Computed values

| crystal | space group | system | functional | PM-phase bandgap Eg in the DMFT calculation of optical spectra [eV] | DMFT reflectance at 5000 nm [%] | DMFT-calculated linear absorption coefficient for 5000 nm light [per μm] | DMFT optical spectral weight below 0.5 eV relative to band theory [%] | DMFT solar absorptance of a flat surface [%] | visible light transmittance of a 10 nm metal film (DMFT) [%] |
|---|---|---|---|---|---|---|---|---|---|
| Mn2Rh | I4/mmm | double counting: fixed, bands: r2scan, kelvin: 600, wavelength: 5000 | r2SCAN+DMFT at 600 K with a fixed double counting | 0.0 | 83 | 26.4 | 37 | 34 | 17 |